PBEsol gives La$_2$ThIn (P4/mmm) a net magnetization of 0.00 μ_B/atom.

r²SCAN gives CaCd$_2$In$_2$P$_4$ (P$\bar{3}$m1) a net magnetization of 0.00 μ_B/atom.

r²SCAN predicts that Na$_3$TmHg$_2$Pb$_2$ (R3m) (remark: 4f moments left out) has a net magnetization of 0.00 μ_B/atom.

r²SCAN predicts that Ba$_2$Sc$_2$O$_5$ (I4$_1$22) has a net magnetization of 0.00 μ_B/atom.

vdW-DF-cx gives AgBiP$_2$Se$_6$ (R3) a net magnetization of 0.00 μ_B/atom.

r2SCAN+rVV10 gives Au$_2$Sb$_3$ (R$\bar{3}$m) a net magnetization of 0.00 μ_B/atom.

PBE gives NaCuZnS$_2$ (P3m1) a net magnetization of 0.00 μ_B/atom.

r2SCAN+rVV10 gives SrZn$_2$Sb$_2$ (P$\bar{3}$m1) a net magnetization of 0.00 μ_B/atom.